First-principles data

| compound | theory | result |
|---|---|---|
| MgO (100) (Fm-3m) covered by NbC (100) (Fm-3m), coincidence cell 2 | r2SCAN+rVV10 | minimum atom–atom distance between film and substrate 2.50 Å; interfacial dipole 1.04 eV |
| C (110) (Fd-3m) covered by SrNb2O6 (010) (P2_1/c) | r2SCAN+rVV10 | minimum atom–atom distance between film and substrate 1.39 Å |
| CuNbO3 (110) (C2/m) covered by Pd3S (110) (Cmcm) | r2SCAN+rVV10 | minimum atom–atom distance between film and substrate 2.07 Å; interfacial dipole -0.66 eV |
| TaBO4 (110) (I4_1/amd) covered by FeAl6 (111) (Cmcm) | r2SCAN+rVV10 | minimum atom–atom distance between film and substrate 1.78 Å; interfacial dipole -0.83 eV |